crystal  space group  theory  daylight through a 10 nm film [%]  width of hyperbolic range [eV]  mean interband ε2 from 800 to 2500 nm
monoclinic Ca<sub>4</sub>Y<sub>3</sub>S<sub>8</sub>  C2/m, #12  r²SCAN  93  0.34  0.08
tetragonal MgTaN<sub>2</sub>  P4/mmm, #123  r²SCAN  92  0.38  1.6
monoclinic CsNa<sub>3</sub>Hg  P2<sub>1</sub>/m, #11  r²SCAN  63  0.00  25